compound & symmetry & theory & isotropic Poisson ratio (VRH) & longitudinal wave speed c$_L$ in a polycrystal [km/s] & v$_t$ (polycrystal) [km/s] & Debye temperature from elastic constants [K] \\
\hline
distrontium germanide & No. 225 & GGA-PBEsol & 0.252 & 3.743 & 2.155 & 215.3 \\
Ru3Zn & Pmmm & GGA-PBEsol & 0.303 & 6.202 & 3.300 & 463.3 \\